Simulation summary

Compound	Symmetry	Theory	Result
francium thallium fluoride (Fr4TlF5)	I4	r2SCAN meta-GGA	first-neighbor distance r(Tl–F) 2.37 Å; first-neighbor distance r(Fr–F) 3.01 Å
potassium uranium hafnium sulfide (K2U2HfS6)	C2/m	r²SCAN+rVV10	first-neighbor distance r(Hf–S) 2.58 Å; first-neighbor distance r(U–S) 2.79 Å; first-neighbor distance r(K–S) 3.14 Å
copper manganese tin telluride (Cu2MnSnTe4)	I-42m	r²SCAN+rVV10	first-neighbor distance r(Cu–Te) 2.57 Å; first-neighbor distance r(Mn–Te) 2.72 Å; first-neighbor distance r(Sn–Te) 2.80 Å
cerium rhodium arsenide (CeRhAs)	Pnma	r2SCAN meta-GGA	first-neighbor distance r(Rh–As) 2.48 Å; first-neighbor distance r(Ce–Rh) 2.74 Å
yttrium cobalt phosphide (YCo5P3)	Pnma	r2SCAN meta-GGA	first-neighbor distance r(Co–P) 2.13 Å; first-neighbor distance r(Y–P) 2.78 Å
rubidium iridium niobium oxide (Rb2Ir3NbO12)	C2	r2SCAN meta-GGA	first-neighbor distance r(Ir–O) 1.86 Å; first-neighbor distance r(Nb–O) 1.88 Å; first-neighbor distance r(Rb–O) 3.01 Å
MoSi2-type Hf2Cu	I4/mmm	r2SCAN meta-GGA	first-neighbor distance r(Hf–Cu) 2.83 Å
silver lead plutonium bromide (Ag2PbPuBr8)	P-1	r²SCAN+rVV10	first-neighbor distance r(Ag–Br) 2.58 Å; first-neighbor distance r(Pu–Br) 2.74 Å; first-neighbor distance r(Pb–Br) 2.98 Å
Sc2AgGa2	P4/mbm	r2SCAN meta-GGA	nearest-neighbour Ga–Ga distance 2.54 Å; first-neighbor distance r(Ag–Ga) 2.64 Å; first-neighbor distance r(Sc–Ga) 2.81 Å
La2Ag	I4/mmm	r2SCAN meta-GGA	first-neighbor distance r(La–Ag) 3.29 Å
thallium bismuth neptunium selenide (Tl3Bi2NpSe6)	C2/m	r²SCAN+rVV10	first-neighbor distance r(Np–Se) 2.94 Å; first-neighbor distance r(Bi–Se) 2.95 Å; first-neighbor distance r(Tl–Se) 3.26 Å
Na2Co(SeO4)2·2H2O	P-1	r²SCAN+U	first-neighbor distance r(H–O) 0.98 Å; first-neighbor distance r(Se–O) 1.63 Å; first-neighbor distance r(Co–O) 2.04 Å; first-neighbor distance r(Na–O) 2.36 Å
B2 Rh5 Si1 Zn2	P4/mbm	r2SCAN meta-GGA	first-neighbor distance r(Rh–B) 2.14 Å; first-neighbor distance r(Rh–Si) 2.48 Å; first-neighbor distance r(Zn–B) 2.60 Å
rubidium copper palladium fluoride (RbCuPdF5)	Imma	r2SCAN meta-GGA	first-neighbor distance r(Cu–F) 1.91 Å; first-neighbor distance r(Pd–F) 1.98 Å; first-neighbor distance r(Rb–F) 2.79 Å
barium platinum zinc silicide (Ba2Pt3ZnSi4)	P-4m2	r2SCAN meta-GGA	first-neighbor distance r(Pt–Si) 2.49 Å; first-neighbor distance r(Zn–Si) 2.56 Å; first-neighbor distance r(Ba–Si) 3.35 Å
Ga1 O2 P1 S2	P1	r2SCAN meta-GGA	first-neighbor distance r(P–O) 1.53 Å; first-neighbor distance r(Ga–O) 1.85 Å; first-neighbor distance r(P–S) 2.03 Å
K2Mn3Te4	Ibam	r²SCAN+rVV10	first-neighbor distance r(Mn–Te) 2.71 Å; first-neighbor distance r(K–Te) 3.67 Å
intermetallic YMg2ZrAu4	P4/mmm	r2SCAN meta-GGA	first-neighbor distance r(Mg–Au) 2.87 Å; first-neighbor distance r(Zr–Au) 2.87 Å; first-neighbor distance r(Y–Au) 3.01 Å
O6 Se2 Si1	P2_1/c	r2SCAN meta-GGA	first-neighbor distance r(Se–O) 1.71 Å; first-neighbor distance r(Si–O) 1.78 Å
KCo2MnCl8	R-3	r²SCAN+U+rVV10	first-neighbor distance r(Co–Cl) 2.20 Å; first-neighbor distance r(Mn–Cl) 2.45 Å; first-neighbor distance r(K–Cl) 3.55 Å
Bi2 Sb3 Te1 Y6	C2/m	r²SCAN+rVV10	first-neighbor distance r(Y–Sb) 3.06 Å; first-neighbor distance r(Y–Bi) 3.12 Å; first-neighbor distance r(Y–Te) 3.16 Å
lithium scandium neptunium fluoride (Li2ScNpF8)	C2	r2SCAN meta-GGA	first-neighbor distance r(Li–F) 1.88 Å; first-neighbor distance r(Sc–F) 2.09 Å; first-neighbor distance r(Np–F) 2.34 Å
cesium calcium plutonium fluoride (CsCaPuF6)	Imma	r²SCAN+U	first-neighbor distance r(Ca–F) 2.17 Å; first-neighbor distance r(Pu–F) 2.27 Å; first-neighbor distance r(Cs–F) 2.85 Å
KAg2	P63/mmc	r2SCAN meta-GGA	nearest-neighbour Ag–Ag distance 2.87 Å; first-neighbor distance r(K–Ag) 3.41 Å